Computed values

(10-12)-oriented EuAuAs surface (space group No. 194), top layer AuAs, then 2 Eu
functional: DFT (r2SCAN)
specific surface energy: 0.7 J/m2

(0001)-oriented Hf2GeC MAX phase surface
functional: DFT (r2SCAN)
specific surface energy: 2.5 J/m2

(001)-oriented Ag2HgSiTe4 surface (space group No. 121)
functional: r2SCAN+rVV10
specific surface energy: 0.3 J/m2

(103)-oriented MnPdPt surface (space group No. 123)
functional: DFT (r2SCAN)
specific surface energy: 1.9 J/m2